| Crystal | Space group | Method | Remark | Result |
|---|---|---|---|---|
| CaIr2Ge2 | I4/mmm, no. 139 | r²SCAN | - | percentage lattice strain Δa/a at 1% volume dilatation 0.27; percent change in lattice parameter c per 1% change in volume 0.46 |
| SnNb3O6 | P6_3/mcm, no. 193 | r²SCAN | In frozen waves, with the same functional and other k-points, the mode nearest to the one at 148 cm⁻¹ lies at 158, so that frequency is doubtful | percentage lattice strain Δa/a at 1% volume dilatation 0.23; percent change in lattice parameter c per 1% change in volume 0.55 |
| BaPdTeO6 | P312, no. 149 | r²SCAN | - | percentage lattice strain Δa/a at 1% volume dilatation 0.22; percent change in lattice parameter c per 1% change in volume 0.57 |
| monoclinic wolframite-type copper tungstate | - | r²SCAN | - | percentage lattice strain Δa/a at 1% volume dilatation 0.52; axial strain εb (%) at a volume strain of 1% 0.13; percent change in lattice parameter c per 1% change in volume 0.41 |
| vysotskite (palladium sulfide) | P4_2/m, no. 84 | r²SCAN | - | percentage lattice strain Δa/a at 1% volume dilatation 0.35; percent change in lattice parameter c per 1% change in volume 0.29 |
| Ca3SiO | Imma, no. 74 | r²SCAN | - | percentage lattice strain Δa/a at 1% volume dilatation 0.33; axial strain εb (%) at a volume strain of 1% 0.33; percent change in lattice parameter c per 1% change in volume 0.34 |
| dibarium silicide | Pnma, no. 62 | r²SCAN | - | percentage lattice strain Δa/a at 1% volume dilatation 0.44; axial strain εb (%) at a volume strain of 1% 0.32; percent change in lattice parameter c per 1% change in volume 0.24 |
| Y2Zn17 | R-3m, no. 166 | r²SCAN | - | percentage lattice strain Δa/a at 1% volume dilatation 0.34; percent change in lattice parameter c per 1% change in volume 0.33 |
| Zr6N | P-31m | r²SCAN | - | percentage lattice strain Δa/a at 1% volume dilatation 0.33; percent change in lattice parameter c per 1% change in volume 0.34 |
| CuCdAlS3 | Cm, no. 8 | r²SCAN | - | percentage lattice strain Δa/a at 1% volume dilatation 0.33; axial strain εb (%) at a volume strain of 1% 0.35; percent change in lattice parameter c per 1% change in volume 0.33 |
| Ba2V2O7 | P-1 | r²SCAN | - | percentage lattice strain Δa/a at 1% volume dilatation 0.29; axial strain εb (%) at a volume strain of 1% 0.35; percent change in lattice parameter c per 1% change in volume 0.36 |
| tetragonal spinel copper manganite | - | r2SCAN+U | - | percentage lattice strain Δa/a at 1% volume dilatation 0.28; percent change in lattice parameter c per 1% change in volume 0.44 |
| LaGaBi2 | P6/mmm, no. 191 | r2SCAN+rVV10 | - | percentage lattice strain Δa/a at 1% volume dilatation 0.35; percent change in lattice parameter c per 1% change in volume 0.29 |
| NiAs-type chromium(II) selenide | - | r²SCAN | - | percentage lattice strain Δa/a at 1% volume dilatation 0.35; percent change in lattice parameter c per 1% change in volume 0.29 |
| Cr3C | Pnma | r²SCAN | - | percentage lattice strain Δa/a at 1% volume dilatation 0.20; axial strain εb (%) at a volume strain of 1% 0.23; percent change in lattice parameter c per 1% change in volume 0.57 |
| CoNi7 | P-6m2, no. 187 | r²SCAN | - | percentage lattice strain Δa/a at 1% volume dilatation 0.32; percent change in lattice parameter c per 1% change in volume 0.36 |
| CaPO3F·2H2O | P-1 | r2SCAN+rVV10 | - | percentage lattice strain Δa/a at 1% volume dilatation 0.23; axial strain εb (%) at a volume strain of 1% 0.59; percent change in lattice parameter c per 1% change in volume 0.24 |
| LiTaO3 | R-3c | r²SCAN | - | percentage lattice strain Δa/a at 1% volume dilatation 0.36; percent change in lattice parameter c per 1% change in volume 0.28 |
| Co4Ni | I4/m, no. 87 | r²SCAN | - | percentage lattice strain Δa/a at 1% volume dilatation 0.37; percent change in lattice parameter c per 1% change in volume 0.27 |
| strontium hexagallate | P6_3/mmc, no. 194 | r²SCAN | - | percentage lattice strain Δa/a at 1% volume dilatation 0.28; percent change in lattice parameter c per 1% change in volume 0.44 |
| nickel chromate | Cmcm, no. 63 | r2SCAN+U | - | percentage lattice strain Δa/a at 1% volume dilatation 0.08; axial strain εb (%) at a volume strain of 1% 0.42; percent change in lattice parameter c per 1% change in volume 0.50 |
| YbZn2P2 | P-3m1, no. 164 | r²SCAN | - | percentage lattice strain Δa/a at 1% volume dilatation 0.30; percent change in lattice parameter c per 1% change in volume 0.40 |
| ordered Hf0.5Ti0.5O2 | P-1, no. 2 | r²SCAN | - | percentage lattice strain Δa/a at 1% volume dilatation 0.27; axial strain εb (%) at a volume strain of 1% 0.31; percent change in lattice parameter c per 1% change in volume 0.47 |